DFT results

At the r²SCAN with HSE06 band edges level, the arsenic self-interstitial (As(i)) in AgAsO6Te (space group No. 163) (in equilibrium with the phases into which the crystal would decompose) (remark: further charges may be stable) shows a formation energy with the Fermi level at midgap of 4.08 eV.

According to DFT-r2SCAN, As4CrNb2V (space group No. 10) has a calculated density of 7.07 g/cc, a formation energy ΔEcp relative to the most competing phases of 57 meV per atom, a crystal binding energy relative to isolated atoms of 4.67 eV atom⁻¹ and a total DOS at the Fermi energy of 0.39 per eV per atom.

According to DFT-HSE06, Ag4Se5Sn (space group No. 87) has a theoretical SOC-corrected band gap of 0.00 eV.

According to DFT-r2SCAN, O6PbSnW (space group No. 163) has an electron density-of-states effective mass of 0.76 m_e, an effective DOS Nc (T = 300 K) of 1.7e+19 cm⁻³, a CB1–CB2 separation of 0.02 eV, a hole effective mass mp* of 0.71 m_e, a hole DOS effective mass of 0.70 m_e and a Nv at 300 K of 1.5e+19 cm⁻³.

According to TM, CuTiZr(100) surface (space group No. 129) (7.6 Å film) has a theoretical VBM–CBM gap of 0.00 eV.

At the DFT-r2SCAN level, AlLa2Zn3 (space group No. 44) shows a free-carrier plasma frequency of 3.42 eV, a square root of the mean-square Fermi velocity of 3.65 ×10⁵ m/s, a ρλ of 16.3 ×10⁻¹⁶ Ω m², a minimum plasma frequency of 3.24 eV, a largest intraband plasma frequency of 3.65 eV and a resistivity–mean free path product along the best axis of 14.3 ×10⁻¹⁶ Ω m².

According to DFT-r2SCAN, SrAu2In2 (space group I4/mmm) has a mean Bader atomic volume of strontium of 20.3 Å³, a mean Bader atomic volume of gold of 29.5 Å³ and a mean Bader atomic volume of indium of 22.5 Å³.

At the DFT-r2SCAN level, RbCu2VTe4 (space group Ama2) shows an atomic volume of 30.8 Å³ per atom.

According to DFT-PBEsol, Hf2N2Ti(001) surface (space group No. 12) (16.9 Å film) has a surface energy γ of 2.48 J m⁻².

According to DFT-r2SCAN, CTlZr2 MAX phase has an average Zr Bader charge of 1.63 e, an average Tl Bader charge of -1.00 e and an average C Bader charge of -2.26 e.

According to DFT-HSE06, FeRuSi2 (space group No. 123) (remark: doubtful: it includes the strain energy of another functional's geometry) has a mixing energy relative to FeSi and RuSi in the Pm-3m structure of 73.22 meV per atom.

At the PET-MAD-S 1.6 (machine-learned potential) level, Ga2Al3PAs4 (space group R3m) shows an atomic volume of 22.4 Å³ per atom.